Q: What does r2SCAN+rVV10 give for K1 O2 Y1 (R-3m)?
A: The cell volume (hexagonal axes) is 190.0 Å³, the number of atoms in the cell is 12 and the volume per atom is 15.83 Å³.

Q: What does DFT-r2SCAN give for O6 Sr2 Y1 Zr1 (P2_1/c)?
A: The cell volume V (20 atoms) is 296.0 Å³.

Task: estimate the DFT-PBEsol result for face-centered cubic Ni.
Answer: cell volume V (4 atoms) 41.53 Å³ and volume per atom 10.38 Å³

Q: What does DFT-r2SCAN give for YNi2Sb2 (P4/nmm)?
A: The unit cell volume is 191.9 Å³, the number of formula units Z is 2 and the volume per atom is 19.19 Å³.

Task: estimate the rev-vdW-DF2 result for S1 Sc2 (P-3m1).
Answer: unit cell volume (9 atoms) 182.5 Å³

Q: What does DFT-r2SCAN give for Ti2MoB2 (Cmmm)?
A: The volume of the unit cell (10 atoms) is 114.8 Å³.

Q: What does r2SCAN+rVV10 give for Ca1 Ni3 O6 (C2/m)?
A: The volume of the conventional unit cell (20 atoms) is 224.6 Å³ and the volume per atom is 11.23 Å³.

Q: What does MACE-MPA-0 (machine-learned potential) give for B2 PtTi?
A: The unit cell volume (2 atoms) is 32.26 Å³.